First-principles data

The (100) surface of BaPdP (space group I41md) (8.7 Å film) was studied in WC, where its work function φ equals 2.27 eV.
Si on V's site in YVO4 (space group Cmcm) was studied in r2SCAN with HSE06 band edges (remark: further charges may be stable), where its (0/-) defect level above the top of the valence band equals 1.22 eV and its (0/-) defect level below the bottom of the conduction band equals 3.66 eV.
the AlInAs$_2$(112) [zincblende (110)]/InSb(110) heterojunction was studied in r2SCAN+rVV10 with HSE06 band edges, where its VBM of AlInAs$_2$ relative to InSb equals -0.398 eV and its CBM of AlInAs$_2$ relative to InSb equals 0.912 eV.
Pt$_9$NiCr$_2$ (space group P4/mmm) was studied in r2SCAN + SOC, where its orbital moment of Cr for c-axis magnetisation equals 0.090 μ_B, its orbital moment of Ni for c-axis magnetisation equals 0.014 μ_B, its orbital moment of Cr for a-axis magnetisation equals 0.094 μ_B and its orbital moment of Ni for a-axis magnetisation equals 0.009 μ_B.
The (001) surface of Y6Ag5Au (space group Cmmm) (ending in 3 Y over Ag2Au) was studied in r²SCAN, where its work function φ equals 3.27 eV.
Within r²SCAN, HgCu$_2$SiSe$_2$S$_2$ (space group Fmm2) is found to have a band-gap shift per unit pressure of 43.3 meV/GPa, a calculated band-gap deformation potential dE_g/d ln V of -3.08 eV, a calculated volume deformation potential of the minimum direct band gap of -3.08 eV and an inverse volume compressibility of 71.2 GPa.
Within BLYP, Ga$_2$CuTe$_4$ (space group P-42m) (remark: doubtful: it includes the strain energy of another functional's geometry) is found to have an E$_{form}$ of -0.24 eV per atom.
Bi$_2$YO$_4$Br (space group P4/mmm) was studied in r²SCAN, where its O 2p PDOS per atom integrated over occupied states equals 5.0, its barycentre of the filled part of the O 2p band referenced to the valence band edge E$_v$ equals -2.42 eV, its Br 4p PDOS per atom integrated over occupied states equals 5.6 and its barycentre of the filled part of the Br 4p band referenced to the valence band edge E$_v$ equals -1.73 eV.